Simulation summary

compound, symmetry, theory, result
MgPd₄PtAs, #123, r2SCAN, average Bader charge of Mg 1.64 e; average Bader charge of Pd -0.24 e; average Bader charge of Pt -0.88 e; average Bader charge of As 0.20 e
Na2Sm2Ti3O10, I4/mmm, r2SCAN, average Bader charge of Na 0.89 e; average Bader charge of Sm 2.23 e; average Bader charge of Ti 2.31 e; average Bader charge of O -1.32 e
GdScGe, I4/mmm, r2SCAN, average Bader charge of Gd 1.31 e; average Bader charge of Sc 1.06 e; average Bader charge of Ge -2.28 e
KLaSi(CN₂)₄, #18, r2SCAN, average Bader charge of K 0.89 e; average Bader charge of La 2.25 e; average Bader charge of Si 3.22 e; average Bader charge of C 1.79 e; average Bader charge of N -1.69 e
Nb₃Ni₂₀B₆, #225, r2SCAN, average Bader charge of Nb 1.39 e; average Bader charge of Ni -0.11 e; average Bader charge of B -0.32 e
Pd7Al3, C2/m, r2SCAN, average Bader charge of Pd -0.82 e; average Bader charge of Al 1.91 e
SrAl₂SnSi, #156, r2SCAN, average Bader charge of Sr 1.38 e; average Bader charge of Al 1.57 e; average Bader charge of Sn -2.11 e; average Bader charge of Si -2.42 e
Pb₂ZnTeO₆, #12, r2SCAN, average Bader charge of Pb 1.45 e; average Bader charge of Zn 1.45 e; average Bader charge of Te 3.40 e; average Bader charge of O -1.29 e
Sc₆GeAs₃S₂, #12, r2SCAN, average Bader charge of Sc 1.66 e; average Bader charge of Ge -1.81 e; average Bader charge of As -1.72 e; average Bader charge of S -1.50 e
Li₃MnPtO₆, #5, r2SCAN, average Bader charge of Li 0.91 e; average Bader charge of Mn 1.97 e; average Bader charge of Pt 1.73 e; average Bader charge of O -1.07 e
Fr2MoF5, P4/mmm, r2SCAN+U, average Bader charge of Fr 0.94 e; average Bader charge of Mo 2.14 e; average Bader charge of F -0.81 e
MgTi2O5, Cmc21, r2SCAN, average Bader charge of Mg 1.76 e; average Bader charge of Ti 2.35 e; average Bader charge of O -1.29 e